Calculated properties

Compound; Space group; Theory; Remark; Result
Al4C9Nb2Si2Ti2; P-3m1; DFT (r2SCAN); -; "unit-cell volume 206.3 Å³; number of formula units Z 1"
PdTe2; P-3m1; DFT (PBE); -; "unit cell volume (3 atoms) 77.95 Å³; volume per atom 25.98 Å³"
N8Sn3Zr3; P-6; DFT (PBEsol); doubtful; "volume of the conventional unit cell 235.9 Å³; number of formula units Z 1"
ordered Hf2.5Ti1.5Zn; Amm2; PET-MAD-S 1.6 (machine-learned potential); -; unit cell volume (20 atoms) 384.6 Å³
Pt5Rh4; I4/mmm; DFT (LDA); -; "unit cell volume 254.2 Å³; number of atoms in the cell 18; volume per atom 14.12 Å³"
H6Mg2Sr; P-31m; optPBE-vdW; -; cell volume (9 atoms) 118.5 Å³
AgCuIn4; P4/mmm; WC; -; "unit cell volume 131.6 Å³; number of atoms in the cell 6; volume per atom 21.94 Å³"
Ca2SF2; P-3m1; DFT (PBEsol); -; "cell volume V 84.48 Å³; number of atoms in the cell 5"
Ag2InBSe4; I-4; r2SCAN+rVV10; -; conventional cell volume (16 atoms) 369.8 Å³
CdSe; Fm-3m; DFT (PBEsol); -; "conventional cell volume (Z = 4) 179.4 Å³; volume per atom 22.42 Å³"
Al3Cu2; P-3m1; PET-OMat-S (machine-learned potential); -; "cell volume 74.40 Å³; number of atoms in the cell 5; volume per atom 14.88 Å³"
TaHf2S2Se4; P3m1; r2SCAN+rVV10; -; "conventional cell volume 208.7 Å³; number of formula units Z 1"
Ba3Pb2S6Sn; C2; DFT (PBEsol); -; volume of the conventional unit cell (Z = 2) 684.8 Å³
GaNi2Ta; P4/mmm; DFT (PBEsol); -; "unit-cell volume 51.21 Å³; number of formula units Z 1"
Ag3O4V; P-1; PET-OMAD-S (machine-learned potential); -; volume of the conventional unit cell (16 atoms) 223.3 Å³
SrCu4P2; R-3m; MS0; -; "volume of the unit cell (hexagonal axes) 324.7 Å³; number of atoms in the cell 21"
Rb2GeSnIBr5; Pmmm; revPBE+D3(BJ); -; unit cell volume (10 atoms) 373.6 Å³
AlNiRu2; Fm-3m; SevenNet-l3i5 (machine-learned potential); -; "conventional cell volume (16 atoms) 207.6 Å³; volume per atom 12.98 Å³"
Al2Ni5; Cccm; DFT (r2SCAN); -; volume of the conventional unit cell (28 atoms) 320.9 Å³
K4Nb2S11; Pca2_1; optB88-vdW; -; "conventional cell volume (68 atoms) 1752 Å³; volume per atom 25.76 Å³"
Ag2Au2BaSe8Sn2Sr; P2; DFT (PBEsol); -; "unit cell volume 433.0 Å³; number of formula units Z 1"
rock-salt PbSe; Fm-3m; PET-OMAD-S (machine-learned potential); -; "unit cell volume 227.5 Å³; number of atoms in the cell 8"
Al2BeS4; I-42m; DFT (PBE); -; "unit cell volume 273.4 Å³; number of atoms in the cell 14; volume per atom 19.53 Å³"
CaPd5; P6/mmm; DFT (r2SCAN); -; cell volume V (6 atoms) 107.4 Å³